formula  space group  functional  remark  result
tetragonal SrMn2Ge  I4/mmm  DFT (r2SCAN)  -  cell volume 702.1 Å³; number of atoms in the cell 32; volume per atom 21.94 Å³
Cs2VAs2  Ibam  r2SCAN+rVV10  -  volume of the conventional unit cell (Z = 4) 705.0 Å³; volume per atom 35.25 Å³
cubic Cs4CaSn3Cl12  Im-3m  r2SCAN+rVV10  -  unit cell volume 1326 Å³; number of formula units Z 2; volume per atom 33.15 Å³
monoclinic Zn2PtO4  Cm  DFT (r2SCAN)  -  unit cell volume 1251 Å³; number of formula units Z 16
monoclinic SrMg2Ga2N4  Cm  DFT (r2SCAN)  -  unit cell volume 230.9 Å³; number of atoms in the cell 18
orthorhombic TaGa  Cmcm  DFT (r2SCAN)  -  unit cell volume (Z = 4) 129.4 Å³
orthorhombic Pb2GaNbO6  Amm2  DFT (LDA)  -  conventional cell volume (Z = 2) 246.8 Å³
monoclinic Ca2GeSiN4  Pc  DFT (r2SCAN)  -  unit cell volume (16 atoms) 205.6 Å³
orthorhombic MgAl5  Cmcm  optB86b-vdW  -  unit cell volume (24 atoms) 417.4 Å³
CeOs4P12  Im-3  rVV10  -  unit-cell volume (34 atoms) 552.2 Å³; volume per atom 16.24 Å³
hexagonal Ba4Sn9Bi3  P6_3/mmc  r2SCAN+rVV10  -  cell volume (Z = 2) 1032 Å³
tetragonal LiMgGa2  I4/mmm  r2SCAN+rVV10  -  unit-cell volume 133.4 Å³; number of formula units Z 2; volume per atom 16.68 Å³
cubic Ni4PtIn  F-43m  DFT (r2SCAN)  -  volume of the conventional unit cell (Z = 4) 304.1 Å³
monoclinic InAlGa2TeSe3  Cm  DFT (LDA)  -  cell volume V 424.1 Å³; number of formula units Z 2
orthorhombic CsPd2Sb  Pmmn  r2SCAN+rVV10  -  cell volume V 230.5 Å³; number of atoms in the cell 8
monoclinic K2H2P2O6·2H2O  P2_1/c  DFT (r2SCAN)  -  unit-cell volume 842.4 Å³; number of formula units Z 4; volume per atom 11.70 Å³
Fe2Zn  Fmmm  DFT (r2SCAN)  -  unit-cell volume (Z = 4) 148.6 Å³
orthorhombic Fe5Al6  Immm  DFT-PBEsol  -  unit-cell volume 275.7 Å³; number of formula units Z 2; volume per atom 12.53 Å³
Sr2ZnO3  C2/c  rigid-ion Morse (force field)  -  conventional cell volume (Z = 8) 734.9 Å³
monoclinic ZnB12O14(OH)10  P2_1/c  SCAN  -  volume of the conventional unit cell (Z = 2) 826.3 Å³
HfV2O7  Pa-3  r2SCAN+U  -  cell volume V 699.2 Å³; number of atoms in the cell 40
A15 V3Al  -  SevenNet-l3i5 (machine-learned potential)  -  cell volume V 111.2 Å³; number of atoms in the cell 8
monoclinic HfSn3O8  C2/m  DFT (r2SCAN)  -  cell volume (Z = 2) 293.6 Å³
monoclinic As2SeS2  P2_1  r2SCAN+rVV10  -  conventional cell volume 254.3 Å³; number of formula units Z 2
tetragonal CaAg2GeS4  I-42m  DFT (r2SCAN)  -  cell volume (Z = 2) 381.3 Å³
MgHfSn2  R-3m  DFT-PBEsol  -  unit cell volume (hexagonal axes, Z = 3) 267.0 Å³
hexagonal AgNbMo2Te6  P6_3/mcm  r2SCAN+rVV10  -  cell volume V (20 atoms) 514.8 Å³; volume per atom 25.74 Å³
orthorhombic Fe5As  Cmmm  DFT (r2SCAN)  doubtful: it relaxed to a cell whose proportions differ from the given one's by over 8%  volume of the unit cell 147.5 Å³; number of formula units Z 2
CaGa2Se4  Fddd  DFT (r2SCAN)  -  unit cell volume (224 atoms) 5703 Å³
orthorhombic Ta3Ga2B2  Immm  DFT (r2SCAN)  -  cell volume 183.7 Å³; number of formula units Z 2
orthorhombic distrontium germanide  Pnma  r2SCAN+rVV10  -  unit cell volume (12 atoms) 397.6 Å³; volume per atom 33.13 Å³
monoclinic stannic sulfide (SnS2)  C2/m  r2SCAN+D3(BJ)  -  unit-cell volume (18 atoms) 413.6 Å³